First-principles data

crystal  functional  unit cell volume [Å³]  number of atoms in the cell
M'-YbTaO4  SevenNet-0+D3(BJ) (machine-learned potential)  148.1  12